Calculated properties

When BaCa₂MgCd₅AsP₅ (Cm, #8) is calculated with r2SCAN, the volume of the unit cell (Z = 2) is 712.2 Å³ and the volume per atom is 23.74 Å³.

When Ba5SrLa2In8 (I4/mmm) is calculated with r2SCAN, the unit cell volume is 1153 Å³, the number of formula units Z is 2 and the volume per atom is 36.04 Å³.

When Pt8Sn (I4/mmm) is calculated with GFN1-xTB (tight binding), the conventional cell volume (18 atoms) is 299.9 Å³.

When WMoN₂ (P6̄m2, #187) is calculated with PET-MAD-S 1.6 (machine-learned potential), the cell volume is 80.00 Å³ and the number of formula units Z is 2.

When body-centered cubic gold is calculated with optB86b-vdW, the volume of the conventional unit cell is 35.00 Å³ and the number of atoms in the cell is 2.

When V₅Ge₃ (I4/mcm, #140) is calculated with PET-OMat-S (machine-learned potential), the cell volume V is 446.1 Å³ and the number of formula units Z is 4.

We ran revTPSS on YAu₂Ga (Cmcm, #63) and found that its conventional cell volume (16 atoms) is 306.2 Å³.

We ran LDA on KBa2SbO (P4/mmm) and found that its unit cell volume is 143.2 Å³ and its number of formula units Z is 1.

We ran r2SCANh on MgSnP₂ (Cc, #9) and found that its volume of the conventional unit cell (16 atoms) is 445.1 Å³.

We ran MACE-MPA-0 (machine-learned potential) on GeSb₂Se₂Te₂ (R3̄m, #166) and found that its unit cell volume (hexagonal axes) is 574.5 Å³, its number of formula units Z is 3 and its volume per atom is 27.36 Å³.

When vanadium monoselenide (P6₃/mmc, #194) is calculated with HSE06 (remark: not the ground state), the cell volume V is 77.70 Å³ and the number of atoms in the cell is 4.

We ran r2SCAN on stannite Ag₂CdGeSe₄ and found that its volume of the unit cell is 423.2 Å³ and its number of atoms in the cell is 16.

We ran PBE on chalcopyrite zinc germanium phosphide (I4̄2d, #122) and found that its unit cell volume (16 atoms) is 328.0 Å³.

When lithium metaarsenite (R3̄m, #166) is calculated with PBE, the unit-cell volume (hexagonal axes, 12 atoms) is 130.3 Å³ and the volume per atom is 10.86 Å³.

When Mg3Hg3S4Se2 (P3m1) is calculated with r2SCAN, the conventional cell volume (12 atoms) is 306.2 Å³.

When CuO (P42/mmc) is calculated with r2SCAN, the unit-cell volume (4 atoms) is 43.17 Å³.

When InAlAsP (P222₁, #17) is calculated with LC-ωPBE+SOC, the unit-cell volume is 185.5 Å³, the number of formula units Z is 2 and the volume per atom is 23.18 Å³.

When Lu₂Te₄O₁₁ (C2/c, #15) is calculated with HSE06, the unit cell volume (68 atoms) is 975.1 Å³.

We ran HSE06 on antiperovskite Sr₃SnO (Pm3̄m, #221) and found that its volume of the unit cell (5 atoms) is 136.3 Å³ and its volume per atom is 27.26 Å³.

When PtNiSi₂ (Pm, #6) is calculated with PET-OMat-S (machine-learned potential), the unit cell volume (12 atoms) is 159.3 Å³ and the volume per atom is 13.28 Å³.

When K₆Cu₂IBr₃ (C2, #5) is calculated with PBEsol, the conventional cell volume is 889.4 Å³ and the number of formula units Z is 2.

We ran r2SCAN+rVV10 on SnGeBr2I2 (P2/m) and found that its volume of the unit cell is 208.4 Å³ and its number of atoms in the cell is 6.

We ran HSE03 on Hf₂GaC (R3m, #160) and found that its unit-cell volume (hexagonal axes, Z = 3) is 196.7 Å³.

When KNaMg₂Cl₆ (R3, #146) is calculated with r2SCAN+rVV10, the unit-cell volume (hexagonal axes) is 687.6 Å³, the number of formula units Z is 3 and the volume per atom is 22.92 Å³.

We ran HSE06+D3 on aluminum monoselenide (R3m, #160) and found that its cell volume V (hexagonal axes) is 286.6 Å³, its number of formula units Z is 6 and its volume per atom is 23.88 Å³.

We ran SOGGA on TaCo₅ (C2/m, #12) and found that its volume of the unit cell (Z = 2) is 134.6 Å³.

When SrAg2In2 (Pnma) is calculated with r2SCAN, the cell volume is 504.2 Å³ and the number of formula units Z is 4.

We ran PBEsol on Al₃PO₇ (R3m, #160) and found that its cell volume (hexagonal axes, Z = 3) is 336.6 Å³ and its volume per atom is 10.20 Å³.

When AsTeCl (P3̄m1, #164) is calculated with r2SCAN+D4, the volume of the conventional unit cell is 166.9 Å³ and the number of formula units Z is 2.

When Cs₃FeI₄BrF (Pc, #7) is calculated with r2SCAN+U, the conventional cell volume (20 atoms) is 861.8 Å³.

When zinc blende cobalt mononitride is calculated with PBEsol, the unit-cell volume (Z = 4) is 73.92 Å³ and the volume per atom is 9.240 Å³.

We ran PBE+D3(BJ) on AlB₃N₄ (P4̄3m, #215) and found that its cell volume (8 atoms) is 56.00 Å³.